Calculated properties

At the HSE06 level, Cd₃Zn₂Se₂Te₃ (#160) (under biaxial strain of -0.75% in the (0001) plane) shows a lowest zone-centre optic mode frequency (negative when imaginary) of 24.96 cm^-1.
At the r2SCAN level, GdS₂ (gadolinium disulfide) (#14) (evaluated at temperature T = 600 K) shows a κL along a in a single 100 nm grain of 1.1 W/(m K), an intragranular κ_lat along the b axis (grain size 100 nm) of 1.3 W/(m K) and an intragranular κ_lat along the c axis (grain size 100 nm) of 1.3 W/(m K).